| crystal | space group | method | remark | total spin moment [μB/formula unit] |
|---|---|---|---|---|
| neptunocene (C₁₆H₁₆Np) | - | r2SCAN+rVV10 | - | 3.00 |
| TlNbCl6 | C2/c | r2SCAN+rVV10 | - | 0.00 |
| Bi6MoO12 | R-3 | DFT-HSE06 | - | 0.00 |
| TiV₂B | Cmcm | DFT-PBE | - | 0.00 |
| MnPtSi | F4̄3m | DFT-r2SCAN | - | 3.5 |
| tetragonal CaTiO₃ perovskite | - | DFT-r2SCAN | - | 0.00 |
| Y₃Sc₂Ge₃ | Cm | DFT-r2SCAN | - | 0.4 |
| Ag2TeO3 | P21/c | r2SCAN+rVV10 | - | 0.00 |
| GdSb₂O₄Cl | P4/mmm | DFT-r2SCAN | - | 0.00 |
| ScVTe₄ | P6̄m2 | DFT-r2SCAN | another spin order may be lower | 1.00 |
| MnNiPdSe₆ | P312 | MGGAC | not the ground state | 3.32 |
| Ba₂HoNbO₆ | Fm3̄m | r2SCAN0 | 4f moments left out | 0.00 |
| RuCrCoGa | F-43m | DFT-PBEsol | other calculations of this phase find no net moment | 2.05 |
| GdYCo₄B₄ | P4/mmm | DFT-r2SCAN | - | 0.00 |
| B19 TiAu martensite | - | DFT-r2SCAN | other calculations of this phase find no net moment | 1.14 |
| TiTc₂Sb | Fm3̄m | DFT-r2SCAN | - | 0.00 |
| La₆Be₃Sc₄Si₃O₂₄ | I4̄3d | DFT-HSE06 | - | 0.00 |
| MnAl₂O₄ spinel | Fd3̄m | DFT-PBE | not the ground state | 5.00 |
| Mn₂FeNi | P4/mmm | optB88-vdW | - | 7.60 |
| MnPdTe2 | R3m | PBEsol+SOC | - | 3.59 |
| SrFeAsF | P4/nmm | DFT-r2SCAN | - | 0.00 |
| AgMn₂AlO₄ | I4̄2m | PBEsol+SOC | not the ground state | 9.99 |
| Gd₂Au₂GaAs | P6̄m2 | DFT-r2SCAN | another spin order may be lower | 14.39 |
| GdIBr | R3m | DFT-r2SCAN | the magnetic order is undecided | 8.00 |
| FeO(OH) | P2₁3 | r2SCAN+U | - | 0.00 |
| Li5Pd6In5 | C2/m | r2SCAN+rVV10 | - | 0.00 |
| Co₃Ti₃Te₂O₁₆ | Cm | r2SCAN+U | - | 3.00 |
| Cu₂Ag₆Zn₃Si₂ | P4̄3m | DFT-r2SCAN | - | 0.00 |
| LiSc₂HfTiN₅ | P4₁ | DFT-HSE06 | - | 0.00 |
| RbNi₁₂CuZn₉Sb₂ | Pmm2 | DFT-r2SCAN | the magnetic order is undecided | 1.04 |
| Li₈Fe₄O₁₁ | P1 | r2SCAN+U+rVV10 | - | 0.00 |
| Bi₂Mo₅O₁₈ | C2 | r2SCAN+rVV10 | - | 0.00 |